First-principles data

Within r2SCAN meta-GGA, tetragonal Tm2Cu2In intermetallic (P4/mbm) is found to have a real permittivity ε′ at 633 nm of -2.7 and an imaginary permittivity ε″ at 633 nm of 15.
the junction between β-Ga2O3 and β-Al1.5In0.5O3 on β-Al1.5In0.5O3(−201) was studied in a dielectric-dependent hybrid + spin-orbit coupling, where its conduction band lineup (β-Al1.5In0.5O3 measured from β-Ga2O3) equals 1.014 eV, its calculated bandgap of β-Ga2O3 equals 5.026 eV and its calculated bandgap of β-Al1.5In0.5O3 equals 6.111 eV.
Within PET-OMAD-S (machine-learned potential), P substituting for S in BaCu3S3 (R-3) (1 in 12) is found to have an energy of substitution of 1.28 eV.
Within r2SCAN meta-GGA, monoclinic AgZn6Al2 intermetallic (C2/m) is found to have a shear modulus of 34.6 GPa, a Young's modulus E of 88.9 GPa, a Poisson's ratio of 0.29, a crystal density of 6.36 g cm⁻³, a B of 52.6 GPa and a universal anisotropy index A^U of 5.6.